Simulation summary

| compound | space group | case | functional | remark | result |
|---|---|---|---|---|---|
| La2RhPt3Sn4 | P-4m2 | at 2 GPa | v2-sregTM | - | density of states within about 0.2 eV of the Fermi level 0.634 states/eV per atom |
| tetragonal SrMg2AuGa | I4mm | (100) surface plane, 4.4 Å film | r²SCAN+SOC | - | density of states within about 0.2 eV of the Fermi level 0.612 states/eV per atom |
| rhombohedral CaPd2NiGa4 | R-3m | (10-10) surface plane, 4.8 Å film | HISS | - | density of states within about 0.2 eV of the Fermi level 0.392 states/eV per atom |
| MgZrZn | P4/nmm | on the lattice of MgZrAg | DFT (r2SCAN) | - | density of states within about 0.2 eV of the Fermi level 0.628 states/eV per atom; shear modulus (Hill average) 33.90 GPa; Young's modulus (Hill average) 84.33 GPa; elastic constant C11 85.58 GPa; elastic constant C12 25.05 GPa; elastic constant C13 49.23 GPa |
| hexagonal MoIr3 | P63/mmc | (10-10) surface plane, 9.5 Å film | hybrid DFT (HSE06) | - | density of states within about 0.2 eV of the Fermi level 0.460 states/eV per atom |
| monoclinic Sc2Nb2Fe2SiGe3 | Cm | -1.5% biaxial strain in the (100) plane | DFT (r2SCAN) | - | density of states within about 0.2 eV of the Fermi level 0.634 states/eV per atom; energy relative to the unstrained cell 6.170 meV/atom; mean in-plane stress, positive in tension -4.270 GPa |
| Rh3Cu | R-3m | (11-20) surface, 4.0 Å film | DFT-LDA | - | density of states within about 0.2 eV of the Fermi level 1.915 states/eV per atom |
| IrGe | F-43m | - | DFT (r2SCAN) | - | density of states within about 0.2 eV of the Fermi level 0.393 states/eV per atom; mean Fermi velocity 8.319 10⁵ m/s; shear modulus (Hill average) 14.26 GPa; Young's modulus (Hill average) 41.35 GPa; energy relative to the Pnma structure 485.3 meV/atom; Poisson's ratio (Hill average) 0.450 |
| Pd2Ni2GeTi | P4mm | - | hybrid DFT (HSE06) | - | density of states within about 0.2 eV of the Fermi level 0.227 states/eV per atom |
| tetragonal SrAg2GaSi | I4mm | - | HISS | - | density of states within about 0.2 eV of the Fermi level 0.294 states/eV per atom |
| MgScInZn | Pmmm | - | AM05 | - | density of states within about 0.2 eV of the Fermi level 0.495 states/eV per atom; mean Fermi velocity 6.235 10⁵ m/s |
| Ta4Ge3Sn | R3m | - | hybrid DFT (HSE06) | - | density of states within about 0.2 eV of the Fermi level 0.544 states/eV per atom |
| orthorhombic TaAu | Cmme | - | DFT (r2SCAN) | - | density of states within about 0.2 eV of the Fermi level 0.665 states/eV per atom; mean Fermi velocity 5.066 10⁵ m/s |
| rhombohedral HfZrTi2N4 | R-3m | (11-20) surface plane, 7.8 Å film | DFT (r2SCAN) | - | density of states within about 0.2 eV of the Fermi level 0.474 states/eV per atom |
| orthorhombic CuTe2 | Pnnm | - | DFT (r2SCAN) | - | density of states within about 0.2 eV of the Fermi level 0.536 states/eV per atom; Drude plasma energy (mean over directions) 4.529 eV; resistivity times mean free path, ρλ (mean over directions) 15.53 10⁻¹⁶ Ω m² |
| monoclinic PdAuAg2Sn6 | P2 | -0.8% uniaxial strain along [100] | DFT (PBEsol) | - | density of states within about 0.2 eV of the Fermi level 0.407 states/eV per atom; energy relative to the unstrained cell 0.175 meV/atom; uniaxial stress, positive in tension -0.257 GPa |
| monoclinic TaWCr2C4 | C2/m | on the lattice of TaWV2C4 | DFT (PBEsol) | - | density of states within about 0.2 eV of the Fermi level 0.521 states/eV per atom; spin polarisation near the Fermi level 19.53 %; largest spin moment on one atom 1.435 μB |
| tetragonal Rh5Ag | P4/mmm | at 4 GPa | DFT (PBEsol) | - | density of states within about 0.2 eV of the Fermi level 1.269 states/eV per atom |
| tetragonal Mg2NbPd3 | P4/mmm | (110) surface plane, 10.3 Å film | SG4 | doubtful | density of states within about 0.2 eV of the Fermi level 0.515 states/eV per atom |
| orthorhombic Ca2MnO3 | Immm | - | rMS-RPBEl | - | density of states within about 0.2 eV of the Fermi level 0.164 states/eV per atom; spin polarisation near the Fermi level -9.50 %; largest spin moment on one atom 3.083 μB |
| tetragonal GdSnS | P4/nmm | - | PBEsol+SOC | - | density of states within about 0.2 eV of the Fermi level 0.447 states/eV per atom; largest spin moment on one atom 6.732 μB; largest orbital moment on one atom, in size 0.049 μB |
| tetragonal Rh5TlAl4 | P4/mmm | - | HSE12s | - | density of states within about 0.2 eV of the Fermi level 0.220 states/eV per atom |
| hexagonal BaAu2 | P6/mmm | - | SCAN | doubtful | density of states within about 0.2 eV of the Fermi level 0.338 states/eV per atom; mean Fermi velocity 6.056 10⁵ m/s |
| Ca2Cu3 | P-3m1 | (10-10) surface, 10.6 Å film | vdW-DF-cx | doubtful | density of states within about 0.2 eV of the Fermi level 0.555 states/eV per atom |
| tetragonal YScSb | P4/nmm | - | hybrid DFT (HSE06) | - | density of states within about 0.2 eV of the Fermi level 0.621 states/eV per atom; shear modulus (Hill average) 47.98 GPa; Young's modulus (Hill average) 118.7 GPa; elastic constant C11 119.9 GPa; elastic constant C12 60.76 GPa; elastic constant C13 38.02 GPa |
| NbTaCr2C4 | R-3m | - | DFT (r2SCAN) | - | density of states within about 0.2 eV of the Fermi level 0.366 states/eV per atom; spin polarisation near the Fermi level 32.85 %; largest spin moment on one atom 2.481 μB |
| tetragonal Sc5FeAg4 | P4/mmm | - | DFT (r2SCAN) | - | density of states within about 0.2 eV of the Fermi level 0.701 states/eV per atom |
| tetragonal LuFeNO | P4/mmm | - | DFT (r2SCAN) | doubtful: the run may have ended in a false, metastable or unconverged electronic or spin state | density of states within about 0.2 eV of the Fermi level 0.399 states/eV per atom; mean Fermi velocity 1.846 10⁵ m/s; spin polarisation near the Fermi level -99.66 % |
| orthorhombic TiIr2 | Cmmm | (010) surface plane, 5.9 Å film | DFT (PBEsol) | - | density of states within about 0.2 eV of the Fermi level 1.052 states/eV per atom |
| rhombohedral TiNb2Si2C5 | R3m | - | r²SCAN-L | - | density of states within about 0.2 eV of the Fermi level 0.405 states/eV per atom |
| tetragonal PuGa | I4/mmm | - | DFT (r2SCAN) | - | density of states within about 0.2 eV of the Fermi level 1.495 states/eV per atom; spin polarisation near the Fermi level 73.64 %; largest spin moment on one atom 5.174 μB |
| InAl3N3As | R3m | +1.5% biaxial strain in the (0001) plane, other dimensions held | optB86b-vdW | - | density of states within about 0.2 eV of the Fermi level 0.115 states/eV per atom |